1. Y4As3Sb (Cmmm, no. 65): r2SCAN meta-GGA volume of the conventional unit cell 415.8 Å³, number of formula units Z 2
2. Cs4Na2Li2Cu2Ga2Se5S3 (C2): HSEsol volume of the conventional unit cell 2070 Å³, number of formula units Z 4
3. Ir3O (P-3, no. 147): SCAN volume of the conventional unit cell (Z = 2) 117.1 Å³
4. PbCaHfSnO6 (F-43m): vdW-DF-C09 volume of the conventional unit cell 548.0 Å³, number of atoms in the cell 40
5. Cd4IrAuIn2 (P-6m2, no. 187): r²SCAN+SOC volume of the conventional unit cell (8 atoms) 165.5 Å³
6. Mg5Ta3N8 (R-3m): r2SCAN meta-GGA volume of the conventional unit cell (hexagonal axes, Z = 3) 497.3 Å³
7. MnFe5 (C2/m, no. 12): MEAM (force field) volume of the conventional unit cell (Z = 2) 142.0 Å³, volume per atom 11.84 Å³
8. Ni3Sn-type La3Al (P6_3/mmc, no. 194): r2SCAN meta-GGA volume of the conventional unit cell (8 atoms) 247.6 Å³, volume per atom 30.95 Å³
9. SnCd3Se2Te2 (C2/m, no. 12): DFT (PBEsol) volume of the conventional unit cell (16 atoms) 408.5 Å³
10. aluminium phosphide (AlP) (P4_2/mnm, no. 136): DFT (PBEsol) volume of the conventional unit cell (Z = 4) 171.6 Å³
11. Sc2ZrPdPt2 (C2/c): SevenNet-0 (machine-learned potential) volume of the conventional unit cell (24 atoms) 465.0 Å³, volume per atom 19.37 Å³
12. GeSi2O6 (C2): DFT (PBE) volume of the conventional unit cell (Z = 2) 245.5 Å³, volume per atom 13.64 Å³
13. CdI2-type silicon disulfide: HSE06+D3(BJ) volume of the conventional unit cell (3 atoms) 51.20 Å³
14. LiAcCu2As2 (P-3m1): r2SCAN meta-GGA volume of the conventional unit cell 111.8 Å³, number of atoms in the cell 6, volume per atom 18.64 Å³
15. tetragonal copper cadmium germanium selenide: r2SCAN meta-GGA volume of the conventional unit cell 369.4 Å³, number of formula units Z 2
16. Li3CuZn2Ge2 (P-4m2, no. 115): r2SCAN meta-GGA volume of the conventional unit cell 111.4 Å³, number of formula units Z 1
17. Nb2Cr2CN (P21/m): PET-OMat-S (machine-learned potential) volume of the conventional unit cell 139.2 Å³, number of atoms in the cell 12
18. stannic oxide (SnO2) (C2, no. 5): DFT (PBEsol) volume of the conventional unit cell 645.9 Å³, number of atoms in the cell 24
19. CrN (Immm): r2SCAN meta-GGA volume of the conventional unit cell (Z = 2) 35.52 Å³
20. Al3PAs2 (C2): r2SCAN meta-GGA volume of the conventional unit cell 529.7 Å³, number of formula units Z 4, volume per atom 22.07 Å³
21. ScAsSe2Te (R3m, no. 160): PBE+D3(BJ) volume of the conventional unit cell (hexagonal axes) 726.8 Å³, number of atoms in the cell 30
22. CdTiN2 (I-42d, no. 122): DFT-LDA volume of the conventional unit cell 213.7 Å³, number of formula units Z 4
23. Ti3HfAl8 (P3m1): r²SCAN+SOC volume of the conventional unit cell 193.6 Å³, number of formula units Z 1, volume per atom 16.13 Å³
24. Bi2As2Se3Te3 (R3m, no. 160): r²SCAN+rVV10 volume of the conventional unit cell (hexagonal axes, 30 atoms) 859.5 Å³